First-principles data

[r2SCAN+U] Al4Cr2O9 (space group P-3c1): electric field gradient V_zz at Cr = 0.54 ×10²¹ V/m², electric field gradient asymmetry η at the chromium nucleus = 0.02, absolute value of eQV_zz/h at the chromium nucleus = 1.96 MHz, highest Cr NQR frequency = 0.979 MHz
[r2SCAN] Hf5TaSiC3 (space group P3m1): volume = 15.9 Å³ per atom
[SevenNet-l3i5 (machine-learned potential)] orthorhombic MnCo3Ru2 (space group Amm2): VRH shear modulus G = 80.23 GPa, VRH Young's modulus = 209.1 GPa, maximum phonon frequency at Γ (simulation cell) = 298.9 1/cm, mixing energy relative to MnRu5 and MnCo5 in the Amm2 structure = 94.84 meV/atom, VRH Poisson's ratio = 0.303, longitudinal sound speed in the polycrystalline material = 5.293 km/s
[r2SCAN + SOC] triclinic Ge7Si9 (space group P1) (remark: The undoped crystal's own electrons and holes change the coefficient by 10 μV/K or more up to 10¹⁹ per cm³ at 900 K, and the second set's often at heavier doping and lower temperature too. Those values hang on the gap, and on giving electrons and holes the same relaxation time. r2SCAN usually makes a gap too narrow. HSE06 gives these bands a gap of 1.00 eV): conductivity-to-relaxation-time ratio (undoped, most conductive direction, 600 K) = 0.013 ×10¹⁸ per Ω m s, conductivity-to-relaxation-time ratio (undoped, most conductive direction, 900 K) = 0.23 ×10¹⁸ per Ω m s, second-largest eigenvalue of the σ/τ tensor at zero doping and 600 K = 0.013 ×10¹⁸ per Ω m s, second-largest eigenvalue of the σ/τ tensor at zero doping and 900 K = 0.22 ×10¹⁸ per Ω m s, σ/τ (no doping, third principal direction, T = 600 K) = 0.011 ×10¹⁸ per Ω m s, σ/τ (no doping, third principal direction, T = 900 K) = 0.21 ×10¹⁸ per Ω m s
[r2SCAN+rVV10 with HSE06 band edges] Rh(111) on KBr(001) (rock salt structure): E_c − E_F at the interface = 2.24 eV
[HSE06 + SOC] monoclinic Hg3TeSe2 (space group Cc): intrinsic Seebeck coefficient along the direction of highest electrical conductivity at 300 K = -57 μV/K, intrinsic Seebeck coefficient along the direction of highest electrical conductivity at 600 K = -51 μV/K, intrinsic Seebeck coefficient along the direction of highest electrical conductivity at 900 K = -45 μV/K, 300 K undoped thermopower along the axis of second-highest σ = -75 μV/K, 600 K undoped thermopower along the axis of second-highest σ = -65 μV/K, 900 K undoped thermopower along the axis of second-highest σ = -57 μV/K
[PBEsol] rhombohedral CsBiS2 (space group R-3m): bulk modulus K = 41 GPa
[r2SCAN] Rb2PdF2IBr (space group Pm) (remark: doubtful): ε_∞ (isotropic average) = 3.140, static refractive index n(0) averaged over directions = 1.772